Simulation summary

Q: What does r2SCAN+rVV10 give for CuRuO4 (Cmcm)?
A: The mass per unit volume is 5.73 g cm⁻³, the E_coh is 4.52 eV/atom and the D(E_F) is 0.384 per eV per atom.

Task: estimate the DFT-r2SCAN result for GaIn2Ba5 (#55).
Answer: mass per unit volume 4.89 g cm⁻³

Q: What does optB88-vdW give for TaBa2RbO5 (#71)?
A: The volume per atom is 17.9 Å³ per atom.

Task: estimate the r2SCAN+rVV10 with HSE06 band edges result for Pm-3m Ti3InN(100) on I-42d MgGeP2(001) (remark: this method failed a lab check: a barrier's change between two metals on one substrate).
Answer: Schottky barrier Φ_n 1.17 eV and Schottky barrier Φ_p 0.920 eV

Q: What does DFT-r2SCAN give for MgCuZn3 (P1)?
A: The formation energy is -0.13 eV/atom.

Task: estimate the DFT-r2SCAN result for AlInCaS4 (#63) (at 300 K).
Answer: median v_g of heat-carrying phonons along the κ_max direction 2.2 km s⁻¹ and median relaxation time τ of the heat carriers in the direction of maximum thermal conductivity 12 ps

Task: estimate the DFT-r2SCAN result for Ta3O7F (Cmmm).
Answer: number of electrons in occupied 5d states per Ta atom 2.2, DOS-weighted average of E − E_VBM over occupied Ta 5d states -4.17 eV, number of electrons in occupied 2p states per O atom 4.9, DOS-weighted average of E − E_VBM over occupied O 2p states -2.73 eV, number of electrons in occupied 2p states per F atom 5.6 and DOS-weighted average of E − E_VBM over occupied F 2p states -4.32 eV

Task: estimate the DFT-r2SCAN result for AlTi5Sb2 (#140).
Answer: ratio of the two largest principal plasma energies (smaller/larger) 0.52, solar absorptance α_s (flat surface) 47 %, visible light transmittance of a film 10 nm thick 32 %, −ε_1/ε_2 at 633 nm 0.00, reflectance R at λ = 633 nm 49 % and absolute reflectance anisotropy between polarizations at 633 nm 1 points

Q: What does DFT-r2SCAN give for HfTa2W4 (I4/mmm)?
A: The mass per unit volume is 17.72 g cm⁻³, the ΔE vs. competing phases is 121 meV/atom, the E_coh is 7.75 eV/atom and the D(E_F) is 0.84 per eV per atom.

Task: estimate the DFT-r2SCAN result for Sr2AgAu7 (P-4m2).
Answer: resistivity–mean free path product along the worst axis 22.5 ×10⁻¹⁶ Ω m²

Task: estimate the PBEsol+DMFT result for CaMg3Ti4N8 (P1).
Answer: largest persistent d-electron local moment in the paramagnet 0.052 μB and maximum equal-time d-shell moment 1.377 μB

Q: What does r2SCAN+rVV10 give for Sr2RhP (R3m)?
A: The V_zz at the Rh nucleus is 8.68 ×10²¹ V/m², the quadrupole asymmetry parameter for rhodium is 0.00, the V_zz at the P nucleus is -1.10 ×10²¹ V/m² and the quadrupole asymmetry parameter for phosphorus is 0.00.

Q: What does SCAN give for L12 Ru3Nb (+2.4% uniaxial strain along [110], other dimensions held)?
A: The density of states within about 0.2 eV of the Fermi energy is 1.121 states/eV per atom and the mean Fermi velocity ⟨v_F⟩ is 4.669 10⁵ m/s.

Task: estimate the DFT-r2SCAN result for kesterite ZnAg2SiSe4.
Answer: vibrational free energy F_vib at T = 50 K 27 meV/atom, vibrational free energy F_vib at T = 100 K 21 meV/atom, vibrational free energy F_vib at T = 200 K -4 meV/atom, vibrational free energy F_vib at T = 298 K -41 meV/atom, vibrational free energy F_vib at T = 600 K -194 meV/atom and vibrational free energy F_vib at T = 1000 K -457 meV/atom

Task: estimate the DFT-r2SCAN result for Rh2NiCa2 (#71).
Answer: elastic tensor component C11 160 GPa, elastic tensor component C12 102 GPa, elastic tensor component C13 32.4 GPa, elastic tensor component C22 192 GPa, elastic tensor component C23 48.5 GPa and elastic tensor component C33 131 GPa

Task: estimate the DFT-r2SCAN result for SnZn2Pd4Mg (#123).
Answer: N(E_F) with SOC 0.34 per eV per atom

Q: What does DFT-r2SCAN give for Ni3YAs2 (#164)?
A: The mean Bader charge on yttrium atoms is 1.71 e, the mean Bader charge on nickel atoms is -0.06 e and the mean Bader charge on arsenic atoms is -0.77 e.

Task: estimate the DFT-r2SCAN result for RuY6O12 (#148).
Answer: mass per unit volume 5.38 g cm⁻³, ΔE vs. competing phases 15 meV/atom and E_coh 6.70 eV/atom

Task: estimate the DFT-r2SCAN result for Al4CoBa (#51).
Answer: volume per atom 20.5 Å³ per atom

Q: What does DFT-r2SCAN give for RuWP (#62)?
A: The partial DOS of W 5d states at E_F per eV and W atom is 1.30, the partial DOS of Ru 4d states at E_F per eV and Ru atom is 0.55 and the partial DOS of P 3p states at E_F per eV and P atom is 0.098.

Task: estimate the DFT-r2SCAN result for ordered Sc2Te0.5Se0.5 (#11).
Answer: net spin moment 0.28 Bohr magnetons per atom

Task: estimate the DFT-PBEsol result for CaSrGeO4 (#63).
Answer: formation energy -2.57 eV/atom

Task: estimate the DFT-r2SCAN result for Sn3CaBa4O12 (#229).
Answer: abs. cross section per particle volume (small sphere in water, 400–700 nm) 1.1 μm²/μm³ and abs. cross section per particle volume (small sphere in water, 700–1350 nm) 10 μm²/μm³

Task: estimate the DFT-r2SCAN result for ZnIrCoY2 (#44).
Answer: minimum cobalt–iridium bond distance d_min 2.42 angstrom, minimum cobalt–zinc bond distance d_min 2.56 angstrom and minimum yttrium–cobalt bond distance d_min 2.85 angstrom

Task: estimate the r2SCAN+rVV10 result for AlSr3Sb3 (#64) (at 600 K).
Answer: frequency at 50% cumulative lattice thermal conductivity for 100 nm grains 36 cm⁻¹ and frequency at 90% cumulative lattice thermal conductivity for 100 nm grains 86 cm⁻¹

Task: estimate the r2SCAN+rVV10 result for Ta2Se(001) on Ag2BaSnS4(001) (remark: this method failed a lab check: work of separation).
Answer: W_sep 0.31 J/m^2

Task: estimate the r2SCAN+rVV10 result for AgBa4LiNa2Te4F4 (#115).
Answer: bulk modulus B_0 41 GPa

Q: What does DFT-r2SCAN give for Mg2SiO4 (I-42d) (at 3 GPa)?
A: The relative volume variation is -3.987 %.

Q: What does r2SCAN+rVV10 give for InHg2AgTe4 (#121) (at 300 K)?
A: The κ_ph is 0.64 W m-1 K-1, the κ_lat without phonon-isotope scattering is 0.64 W m-1 K-1, the lattice thermal conductivity κ_L for 100 nm grains is 0.49 W m-1 K-1, the thermal diffusivity of the lattice is 0.54 mm²/s, the isochoric heat capacity per unit volume is 1.19 MJ/(m³ K) and the heat-capacity-weighted mean anharmonic linewidth relative to frequency (%) is 5.7.

Q: What does DFT-r2SCAN give for the (010) facet of CeSrI4 (#15) (terminated by 2 I over Sr)?
A: The work function Φ is 3.17 eV.

Q: What does r2SCAN+U give for FeBiY2O7 (#74)?
A: The K/G is 1.92, the longitudinal speed of sound is 6.66 km s⁻¹, the shear-wave speed c_s is 3.69 km s⁻¹, the average sound speed v_avg is 4.11 km s⁻¹, the Debye characteristic temperature is 523 K and the lower limit of lattice thermal conductivity is 1.4 W m-1 K-1.

Q: What does DFT-PBEsol give for Pt3Pd2Co3 (#156)?
A: The net spin moment is 0.93 Bohr magnetons per atom.